DFT results

At the PBEsol level, CaCr₄C₄ in I4/m, tetragonal shows a unit cell volume (18 atoms) of 188.5 Å³.
At the PBEsol level, Mg₃Cd₂ZnSe₆ in P-4m2, tetragonal shows a unit cell volume of 313.5 Å³, a number of formula units Z of 1 and a volume per atom of 26.12 Å³.
According to r2SCAN, In₃Ga₅C₆ in Pm, monoclinic has a unit cell volume of 203.3 Å³ and a number of formula units Z of 1.
At the r2SCAN+rVV10 level, Ba₁₂Pd₅Pt in C2/m, monoclinic shows a unit cell volume of 1611 Å³ and a number of atoms in the cell of 36.
At the MACE-MPA-0 (machine-learned potential) level, BeZn₂CdSe₄ in P-42m, tetragonal shows a unit cell volume (Z = 1) of 187.7 Å³.
At the r2SCAN level, Sc₂CdGe₂ in P4/mbm, tetragonal shows a unit cell volume (10 atoms) of 193.7 Å³ and a volume per atom of 19.37 Å³.
According to PBEsol, SnSi₂O₆ in C2, monoclinic has a unit cell volume of 254.2 Å³, a number of formula units Z of 2 and a volume per atom of 14.12 Å³.
At the r2SCAN+rVV10 level, In₄SeS₃ in Pmn2₁, orthorhombic shows a unit cell volume of 482.9 Å³ and a number of atoms in the cell of 16.
At the MACE-MPA-0 (machine-learned potential) level, MgHfTa₂O₈ in P2, monoclinic shows a unit cell volume (Z = 1) of 142.9 Å³.
According to PBEsol, Ti3Cu4Ge2 in P-62m has a unit cell volume of 123.8 Å³ and a number of formula units Z of 1.
According to MACE-MPA-0 (machine-learned potential), CsErS2 in R-3m has a unit cell volume (hexagonal axes) of 346.9 Å³ and a number of formula units Z of 3.
According to PBE, PtRu5 in Pmmm has a unit cell volume of 84.54 Å³ and a number of formula units Z of 1.
At the PET-OMAD-S (machine-learned potential) level, BaBi in C2/m shows a unit cell volume (Z = 4) of 324.3 Å³ and a volume per atom of 40.54 Å³.
At the r2SCAN level, CaIrO₃F in Pnn2, orthorhombic shows a unit cell volume (72 atoms) of 846.7 Å³ and a volume per atom of 11.76 Å³.
According to r2SCAN+rVV10, BaThTe₄ in Cmcm, orthorhombic has a unit cell volume of 888.5 Å³ and a number of atoms in the cell of 24.
At the HSE06 level, monoclinic GeP (remark: it relaxed far from the starting structure) shows a unit cell volume of 588.5 Å³ and a number of atoms in the cell of 24.